Within PET-OMAD-S (machine-learned potential), MgHg3S4 (space group R3m) is found to have a polycrystalline shear modulus in the Voigt-Reuss-Hill approximation of 14.50 GPa, an E_VRH of 40.14 GPa, a C11 of 83.16 GPa, a C12 of 48.66 GPa, a C13 of 42.40 GPa and a C33 of 86.47 GPa.
Zr on Y's site in rock-salt YN (space group Fm-3m) was studied in r²SCAN with HSE06 band edges (remark: further charges may be stable; Its formation energy is below zero at every Fermi level, so either the crystal takes up this defect in bulk, or a competing phase that would limit it isn't listed), where its transition level ε(+/0) measured from the VBM equals 1.10 eV and its transition level ε(+/0) measured down from the CBM equals 0.00 eV.
Ca2MnAs2 (space group Cmc21) (at 300 K) was studied in r2SCAN, where its intragranular κ_lat along the a axis (grain size 100 nm) equals 2.8 W/(m·K), its grain-interior phonon thermal conductivity parallel to b at 100 nm grain size equals 1.5 W/(m·K) and its c-axis lattice thermal conductivity of a single 100 nm grain equals 2.2 W/(m·K).
BaAl2Se2Te2 (space group Cccm) (-2% uniaxial strain along [100]) was studied in r2SCAN, where its volume equals 33 Å3/atom.